First-principles data

amorphous Si9Se91 by r²SCAN+rVV10 (remark: a learned potential made the glass) => density 4.00 g/cm³
BaMn2Ru4O11 (space group C2/c, No. 15) by r²SCAN+U => bulk over shear modulus 2.40, longitudinal sound speed 6.17 km/s, transverse sound speed 3.19 km/s, mean sound speed 3.57 km/s, Debye temperature 471 K, minimum lattice thermal conductivity 1.4 W/(m K)
ordered SnSe0.6Te0.4 (space group C2/m, No. 12), under an applied pressure of 1.5 GPa by r2SCAN => lattice constant a 14.33 Å, lattice constant b 4.321 Å, lattice constant c 10.51 Å, density 6.357 g/cm³, mean distance to the nearest neighbour 3.001 Å, mean distance from the Sn site to its 6 nearest neighbours 3.053 Å
Cs2GeCl6 (space group Fm-3m), electrons by r²SCAN with spin–orbit coupling => highest power factor over relaxation time (300 K) 3.1 ×10¹⁰ W/(m K² s), highest power factor over relaxation time (600 K) 8.3 ×10¹⁰ W/(m K² s), highest power factor over relaxation time (900 K) 14 ×10¹⁰ W/(m K² s)